First-principles data

DFT-r2SCAN run on PrMg5Hg2 (space group Immm) finished: bulk modulus = 50 GPa
r²SCAN+U shifted to the HSE06 gap run on MnCrWO6 (space group P-1) finished: refractive index at 589 nm (at 43° from c) = 2.44, refractive index at 589 nm (at 11° from b) = 2.80, refractive index at 589 nm (at 48° from c) = 2.93
r²SCAN+rVV10 run on PaHSeCl (space group R3m, #160) finished: field gradient Vzz (Cl) = -0.51 ×10²¹ V/m², field gradient's asymmetry (Cl) = 0.00, quadrupole coupling size (Cl) = 1.00 MHz, highest NQR line (Cl) = 0.501 MHz
rev-vdW-DF2 run on niobium triselenide (NbSe3) (space group Cmcm, #63) finished: calculated band gap = 0.0 eV [expt.: NbSe3 (P21/m): band gap = 0 eV (a metal, no gap)]
evGW0@r²SCAN run on Ga2BP3 (space group P3m1), -2.4% uniaxial strain along [0001] finished: calculated band gap = 1.7 eV
r²SCAN+rVV10 shifted to the HSE06 gap run on C8H8N2O4 (space group P-1, #2) finished: calculated onset above band gap = 0.02 eV, onset of direct absorption at 10 per μm = 3.03 eV, direct absorption at 589 nm = 0.00 per μm, efficiency of an ideal solar cell 0.5 μm thick by direct absorption = 4.3 %
DFT-r2SCAN run on ScNi3P2 (space group C2/m, #12) (remark: metallic, and in good metals electrons carry most of the heat) finished: bulk over shear modulus = 2.16, longitudinal sound speed = 6.85 km/s, transverse sound speed = 3.66 km/s, mean sound speed = 4.09 km/s, Debye temperature = 525 K, minimum lattice thermal conductivity = 1.5 W/(m K)
r²SCAN+rVV10 with HSE06 band edges run on C2/m Gd3BiO3(100) on Imma SiB3(110) (remark: 4f levels left out) finished: valence offset (film less substrate) = 1.54 eV, conduction offset (film less substrate) = -0.03 eV
DFT-r2SCAN run on (001) V12CoAl3 surface (space group Pmmm, #47), terminated by a half-occupied layer of V, with V2Al beneath finished: work function = 3.9 eV
r²SCAN shifted to the HSE06 gap run on RbNdW2O8 (space group C2/c, #15) (remark: 4f levels left out) finished: onset of direct absorption at 1 per μm = 5.39 eV, calculated onset above band gap = 0.09 eV, onset of direct absorption at 10 per μm = 5.52 eV, direct absorption at 589 nm = 0.00 per μm, efficiency of an ideal solar cell 0.5 μm thick by direct absorption = 0.0 %
a dielectric-dependent hybrid + SOC run on La0.5Y0.5Al0.5In0.5O3/AgNbO3 (substrate: NdGaO3(001)) (remark: this method failed a lab check: barrier for electrons) finished: electron barrier from the first layer into the second = -3.05 eV
r²SCAN-L run on CrPd4Au3 (space group I4/mmm), spins ferromagnetic finished: formation energy = -0.1 eV per atom